{"formula": "NdCo2Si3", "sg": "No. 139", "xc": "DFT-PBE", "unit cell volume (24 atoms) [Å³]": 378.5}
{"formula": "CaZnSi2N4", "sg": "No. 82", "xc": "WC", "cell volume V [Å³]": 180.0, "number of atoms in the cell": 16}
{"formula": "Ge3Si", "sg": "No. 115", "xc": "DFT (LDA)", "unit cell volume (4 atoms) [Å³]": 84.76}
{"formula": "C5H6N4O", "sg": "No. 4", "xc": "r²SCAN+D3(BJ)", "volume of the unit cell (Z = 4) [Å³]": 559.6}
{"formula": "In3AsSb2", "sg": "No. 156", "xc": "DFT-r2SCAN", "unit-cell volume (6 atoms) [Å³]": 197.7}
{"formula": "LaNiZnGe2", "sg": "No. 119", "xc": "DFT-r2SCAN", "volume of the unit cell [Å³]": 181.8, "number of formula units Z": 2}
{"formula": "Ni7AuIn4", "sg": "No. 187", "xc": "DFT-PBEsol", "unit cell volume [Å³]": 171.3, "number of formula units Z": 1}
{"formula": "InGa2ScN4", "sg": "P-42m", "xc": "DFT-PBEsol", "cell volume [Å³]": 104.2, "number of formula units Z": 1}
{"formula": "NaCu2InI6", "sg": "No. 8", "xc": "r²SCAN+rVV10", "unit cell volume [Å³]": 655.4, "number of formula units Z": 2}
{"formula": "Rb2KCrI6", "sg": "No. 148", "xc": "r²SCAN+U+rVV10", "unit cell volume (hexagonal axes, Z = 3) [Å³]": 1250}
{"formula": "NbIrIn", "sg": "No. 189", "xc": "DFT-r2SCAN", "volume of the unit cell [Å³]": 154.9, "number of atoms in the cell": 9}
{"formula": "PtCdPb", "sg": "No. 74", "xc": "PET-OMat-S (machine-learned potential)", "volume of the conventional unit cell [Å³]": 271.0, "number of formula units Z": 4}